Calculated properties

SnMn4Sb3 (P-6m2, No. 187), neutral antimony monovacancy (V_{Sb}) (site 1 of 2), 32 atoms per supercell, pure elements as reference | SevenNet-0 (machine-learned potential) | E_f: 2.58 eV
ZnCdHg2O4 (I-42m, No. 121) | PET-OMat-S (machine-learned potential) | lowest ω_opt(Γ) (< 0 if imaginary): 42.73 cm-1
AlInPSb (R3m, No. 160), under uniaxial strain of +2.4% in the [1-100] direction | MACE-MPA-0 (machine-learned potential) | atomic volume: 28.0 Å³/atom
NdRbSe2 (R-3m, No. 166), conduction-band electrons | r2SCAN + SOC | absolute Seebeck coefficient S(T = 600 K) at doping level N = 1e+18 cm⁻³: -624 μV K⁻¹ | absolute Seebeck coefficient S(T = 600 K) at doping level N = 1e+19 cm⁻³: -426 μV K⁻¹ | absolute Seebeck coefficient S(T = 600 K) at doping level N = 1e+20 cm⁻³: -234 μV K⁻¹ | absolute Seebeck coefficient S(T = 600 K) at doping level N = 1e+21 cm⁻³: -83 μV K⁻¹
Co3MnNb2 (P6_3/mmc, No. 194) | r²SCAN | net spin moment: 0.00 μB per atom
tetragonal TeO2(100) with a cubic Nb3Ge(100) overlayer | r2SCAN+rVV10 (remark: this method failed a lab check: work of separation) | W_sep: 4.51 J/m2
HgCd3Te4 (P-43m), (100) surface, another cut | r2SCAN+rVV10 | surface formation energy: 0.44 J/m2
CrLaS3 (010) (Pnma, No. 62), 3.8 Å thin film | PBEsol+DMFT | largest long-lived d-shell local moment in the paramagnetic state: 2.762 Bohr magnetons | highest instantaneous on-site magnetic moment of the d electrons: 3.103 Bohr magnetons
BaSm2PtO5 (P4/mbm) | r²SCAN | conduction-band effective mass: 0.85 m0
CoTeBr (Pmmn, No. 59) | vdW-DF | maximum atom-resolved spin moment: 0.000 Bohr magnetons
IrAl3 (Cmcm) | r²SCAN | DOS at the Fermi level (SOC included): 0.20 per eV per atom | cohesive energy Ec including the spin-orbit interaction: 4.95 eV/atom
LaNi4P2 (P42/mnm) | r²SCAN | unscreened Drude plasma frequency ħω_p: 2.69 eV | lowest principal unscreened plasma frequency: 2.51 eV | lowest bulk plasmon energy: 16.04 eV | localised surface plasmon Q factor (−ε1/ε2) for 633 nm light: 0.01 | total solar absorptance of an opaque surface: 46 % | visible transmittance T_vis at a film thickness of 10 nm: 33 %
C4H6O7Sr (P2_1, No. 4) | r2SCAN+rVV10 shifted to the HSE06 gap | n (λ = 589 nm, E at 25° to c): 1.59 | refractive index at 589 nm in a direction 17° from the a axis: 1.59 | nb(589 nm): 1.60
La2SnO2 (I4/mmm) | r²SCAN | La 5d partial density of states at the Fermi level per eV per La atom: 0.16 | La 4f partial density of states at the Fermi level per eV per La atom: 0.040 | Sn 5s partial density of states at the Fermi level per eV per Sn atom: 0.029 | Sn 5p partial density of states at the Fermi level per eV per Sn atom: 0.95 | O 2p partial density of states at the Fermi level per eV per O atom: 0.045
PtMgP (Pmc2_1, No. 26) | r²SCAN | real relative permittivity (n² − k²) at 633 nm: 20 | imaginary part of the dielectric constant at a wavelength of 633 nm: 17
C10H4N2S2 (P2_1/c, No. 14), +3% biaxial strain in (010), no Poisson relaxation | r2SCAN+rVV10 | hole effective mass mh* harmonically averaged over directions: 2.892 m0
TiLu2O5 (Pnma, No. 62) | r²SCAN | convex hull distance ΔE_hull: 0.0 meV per atom | E_coh: 7.14 eV/atom | mass density: 7.76 g cm⁻³
Ga2TeS4 (I4/m, No. 87), T = 300 K | r2SCAN+rVV10 | cubic anharmonic force as a percentage of the harmonic force at classical thermal displacements: 16 | percent 4-phonon contribution to τ⁻¹ of heat-carrying phonons: 6 | 100 × κC/(κP + κC): 2
Ca2PtCuN (P4/mmm) | r²SCAN | mean Bader effective charge QB of Ca: 1.42 e | mean Bader effective charge QB of Pt: -1.50 e | mean Bader effective charge QB of Cu: 0.30 e | mean Bader effective charge QB of N: -1.63 e
LiNbPt6 (P4/mmm) | r²SCAN | interband contribution to ε2 at 0.5 eV: 23 | interband contribution to ε2 at 0.75 eV: 32 | interband contribution to ε2 at 1 eV: 41 | interband contribution to ε2 at 1.25 eV: 55 | interband contribution to ε2 at 1.5 eV: 44 | interband contribution to ε2 at 2 eV: 35
NiIrO4 (Cmmm) | r2SCAN+U | calculated band gap: 0.00 eV
C22H18O6 (C2) | r2SCAN+rVV10 | rate of change of the band gap with pressure: -46.2 meV/GPa | calculated volume deformation potential of the band gap aV: 0.69 eV | calculated volume deformation potential of the minimum direct band gap: 0.67 eV | bulk modulus: 14.9 GPa
WMgCa2N4 (Pmn2_1, No. 31), p-type conduction | r2SCAN + SOC | absolute Seebeck coefficient S(T = 900 K) at doping level N = 1e+18 cm⁻³: 780 μV K⁻¹ | absolute Seebeck coefficient S(T = 900 K) at doping level N = 1e+19 cm⁻³: 582 μV K⁻¹ | absolute Seebeck coefficient S(T = 900 K) at doping level N = 1e+20 cm⁻³: 384 μV K⁻¹ | absolute Seebeck coefficient S(T = 900 K) at doping level N = 1e+21 cm⁻³: 195 μV K⁻¹
SnCuZr (P6_3mc, No. 186), (0001) biaxial strain, ε = +1.5% | PBEsol | lowest ω_opt(Γ) (< 0 if imaginary): 91.09 cm-1
Zr2AlNi2N5 (Cm, No. 8) | r²SCAN | net spin moment: 0.00 μB per atom
IrPtSe4 (P2/m, No. 10) | r2SCAN+rVV10 | second-order elastic constant C46: -9.7 GPa
Ga3AlN3As (P3m1) | SCAN+rVV10 | mean density of states in a window of roughly ±0.2 eV centred on EF: 0.101 states/eV per atom
half-Heusler SnPtTi (110), terminated by SnPtTi over SnPtTi, from the bulk band edges | r²SCAN | conduction band minimum below the vacuum level: 3.75 eV
PbTe3 (Im-3m, No. 229) | r2SCAN+rVV10 | nearest-neighbour bond length d(Pb–Te): 3.21 Å
P63/m Ti3Se4(10-10) on P6/mmm Li3N(10-10) | r2SCAN+rVV10 with HSE06 band edges (remark: this method failed a lab check: a barrier's change between two metals on one substrate) | ΦBn: -0.10 eV | ΦBp: 2.11 eV
HfZnN2 (P3m1, No. 156) | Boltzmann equation in r2SCAN | Wigner coherence term as a fraction of the total lattice thermal conductivity at 300 K (r2SCAN, Boltzmann transport): 2.37 % | max/min LTC anisotropy at 300 K (DFT-r2SCAN + BTE): 1.30 | smallest eigenvalue of the κL tensor at 300 K (r2SCAN-BTE): 7.36 W/(m·K) | ⟨Γ/ω⟩ (phonon BTE, r2SCAN, 300 K): 3.31 % | average κL at 300 K (BTE, r2SCAN): 8.81 W/(m·K)
MgCa2Cs3Cl9 (P-3m1, No. 164), T = 300 K | r2SCAN+rVV10 | phononic part of the thermal conductivity for heat flow along the crystallographic a axis: 0.92 W/(m·K) | κ_lat (b axis): 0.92 W/(m·K) | lattice thermal conductivity along [001]: 0.88 W/(m·K)